Formula	Space group	Case	Method	Highest power factor over relaxation time (300 K) [×10¹⁰ W/(m K² s)]	Highest power factor over relaxation time (600 K) [×10¹⁰ W/(m K² s)]	Highest power factor over relaxation time (900 K) [×10¹⁰ W/(m K² s)]
MgZnSe2	R3m	electrons	HSE06+SOC	1.7	4.5	8.1